Computed values

compound, space group, system, functional, result
BaMgPF, P4/nmm, -, r2SCAN meta-GGA, isochoric specific heat at 298 K 0.431 J/(g K)
BaMgTe2O7, Ama2, "chlorine dopant on an oxygen site (ClO), on the 8c site with fractional coordinates (0.01, 0.34, 0.81)", r²SCAN with HSE06 band edges, zero phonon line (hole capture at charge -1) 2.41 eV; relaxation energy (hole capture at charge -1) 0.97 eV; mean phonon energy (hole capture at charge -1) 47 meV; lower bound on the Huang Rhys factor (hole capture at charge -1) 20.6; classical barrier to nonradiative capture (hole capture at charge -1) 0.53 eV; emission peak if radiative (hole capture at charge -1) 1.43 eV